Simulation summary

## X1-lutetium oxyorthosilicate, C_O, site 4e at 0.29 0.06 0.3, in the growth that favours it most
r2SCAN with HSE06 band edges results
formation energy at the VBM for charge state +4: -4.44 eV
formation energy at the VBM for charge state +3: -3.07 eV
formation energy at the VBM for charge state +2: -0.97 eV
formation energy at the VBM for charge state +1: 2.46 eV
formation energy at the VBM for charge state -1: 8.12 eV
formation energy at the VBM for charge state -2: 12.38 eV

## SbSeCl (R-3m, No. 166), free-standing 2D crystal, 2 layers
rVV10 results
cleavage energy: 0.37 J/m²

## sodium germanide (C2/c, No. 15)
r²SCAN results
effective mass mn* for electrons 10° away from the a axis: 0.17 m_e
electron effective mass along a direction 10° from the reciprocal axis c*: 0.40 m_e
electron effective mass along the b axis: 0.41 m_e

## CdZn₂O₃ (Cc, No. 9), holes
r2SCAN+SOC results
remark: The undoped crystal's own electrons and holes change the coefficient by 10 μV/K or more up to 10¹⁸ per cm³ at 600 K and up to 10¹⁹ at 900 K, and the second set's often at heavier doping and lower temperature too. Those values, of which some even have their sign reversed, hang on the gap, and on giving electrons and holes the same relaxation time. r2SCAN usually makes a gap too narrow. HSE06 gives these bands a gap of 1.72 eV
largest ratio of power factor to scattering time at room temperature: 19 ×10¹⁰ W/(m K² s)
largest ratio of power factor to scattering time at 600 K: 49 ×10¹⁰ W/(m K² s)
largest ratio of power factor to scattering time at 900 K: 71 ×10¹⁰ W/(m K² s)

## La₅MgIn₄ (P4/mmm, No. 123)
r²SCAN results
elastic constant C11: 57.9 GPa
elastic constant C12: 39.0 GPa
elastic constant C13: 41.3 GPa
elastic constant C33: 57.5 GPa
elastic constant C44: 38.6 GPa
elastic constant C66: 35.9 GPa

## CsAg₃Se₂ (C2/m, No. 12)
r2SCAN+rVV10 results
E above hull: 0.0 meV/atom
cohesive energy per atom: 3.15 eV/atom
mass per unit volume: 6.65 g/cc

## Ag₉Pt (P4/mmm, No. 123)
PET-OMat-S (machine-learned potential) results
lowest zone-center optical phonon frequency (negative if imaginary): 27.99 cm^-1

## rutile MnF2 (P42/mnm)
rev-vdW-DF2 results
sound velocity, longitudinal: 5.67 km s⁻¹
transverse sound velocity: 2.62 km s⁻¹
characteristic Debye temperature Θ: 361 K
experiment: longitudinal speed of sound = 5.742 km/s (rutile, 293 K, Hill average of single-crystal constants, pulse ultrasonic), transverse speed of sound = 2.76 km/s (rutile, polycrystal), Debye temperature = 397.6 K (rutile, 298 K, from elastic constants, from Hill average sound velocities at room temperature, resonance)

## TaNb₃S₆ (P6₃22, No. 182)
r²SCAN results
magnitude of the Ta spin magnetic moment with spin-orbit coupling: 0.84 Bohr magnetons

## amorphous Ge₂₈Se₄₉Si₂₃
r2SCAN+rVV10 results
remark: a learned potential made the glass; this method failed its lab check; its conductivities tend to be low
thermal conductivity at 600 K from Allen-Feldman theory: 0.184 W/mK

## RbTlGe₂Br₆ (C2/c, No. 15)
r2SCAN+rVV10 results
principal EFG component Vzz at the Rb site: -2.78 ×10²¹ V/m²
Rb-site field-gradient asymmetry parameter: 0.50
magnitude of the Rb quadrupole coupling constant: 8.97 MHz
highest ν_NQR(Rb): 4.67 MHz
principal EFG component Vzz at the Tl site: 8.00 ×10²¹ V/m²
Tl-site field-gradient asymmetry parameter: 0.81

## La₂MgPd₄Sb₃ (P-4m2, No. 115)
r²SCAN results
principal EFG component Vzz at the La site: 4.90 ×10²¹ V/m²
La-site field-gradient asymmetry parameter: 0.87
magnitude of the La quadrupole coupling constant: 24.4 MHz
highest ν_NQR(La): 4.80 MHz
principal EFG component Vzz at the Mg site: 0.11 ×10²¹ V/m²
Mg-site field-gradient asymmetry parameter: 0.00

## Mg₆Pt₅Cu (P2/m, No. 10)
r²SCAN results
interband imaginary permittivity ε″ at 0.5 eV: 91
interband imaginary permittivity ε″ at 0.75 eV: 39
interband imaginary permittivity ε″ at 1 eV: 26
interband imaginary permittivity ε″ at 1.25 eV: 22
interband imaginary permittivity ε″ at 1.5 eV: 21
interband imaginary permittivity ε″ at 2 eV: 15

## V₂PtC (R-3m, No. 166)
r²SCAN results
rigidity modulus: 127 GPa
Young's modulus: 328 GPa
Poisson ratio: 0.29
mass per unit volume: 10.9 g/cc
bulk modulus (K): 257 GPa
A^U: 0.51

## Ba₂Au₃In (Fmmm, No. 69)
r²SCAN results
volume: 29.8 Å3/atom

## ScHfN₂(110) (P4/mmm, No. 123)
r²SCAN results
vacuum work function: 1.94 eV

## crystalline Cu/a-HfSiO₄, with 7 interfacial O atoms per nm²
r²SCAN results
remark: a learned potential made the glass; this method failed its lab check
metal gate effective work function: 6.098 eV

## Ce₂ONSe (P3m1, No. 156)
r²SCAN results
interband imaginary permittivity ε″ at 0.5 eV: 3.9
interband imaginary permittivity ε″ at 0.75 eV: 1.7
interband imaginary permittivity ε″ at 1 eV: 2.1
interband imaginary permittivity ε″ at 1.25 eV: 1.3
interband imaginary permittivity ε″ at 1.5 eV: 0.19
interband imaginary permittivity ε″ at 2 eV: 1.8

## ZnGa₅Al (P4/mmm, No. 123)
r²SCAN results
Zn 3d projected DOS at the Fermi level (states/eV per Zn atom): 0.012
Ga 4s projected DOS at the Fermi level (states/eV per Ga atom): 0.11
Ga 4p projected DOS at the Fermi level (states/eV per Ga atom): 0.27
Al 3p projected DOS at the Fermi level (states/eV per Al atom): 0.19

## Y₂Cu₃AlGe₄ (P-4m2, No. 115)
r²SCAN results
Drude plasma energy ħΩ_p: 2.78 eV
rms electron group velocity at EF: 6.78 ×10⁵ m/s
electrical resistivity times electron MFP: 50.4 ×10⁻¹⁶ Ω m²
lowest free-carrier plasma energy: 1.45 eV
highest plasma frequency ωp in any direction: 3.25 eV
ρ × λ (best axis): 39.7 ×10⁻¹⁶ Ω m²

## Sc₆In₂O (Fm-3m, No. 225)
r²SCAN results
Sc–O nearest-neighbor distance: 2.25 Å
Sc–In nearest-neighbor distance: 3.18 Å

## PbS2 (I4/mcm)
HSE06 results
calculated lowest direct bandgap: 1.37 eV
calculated Eg^SOC: 0.25 eV
calculated smallest same-k valence-to-conduction gap with SOC: 1.12 eV

## Heusler Ru2MnGa (Fm-3m)
optB86b-vdW results
lattice parameter a: 5.951 Å
experiment: a = 5.992 Å (L21, 298 K)

## La₄WSe₂S (Fmmm, No. 69)
PBEsol results
D(E) averaged from about 0.4 eV below to about 0.4 eV above EF: 0.777 states/eV per atom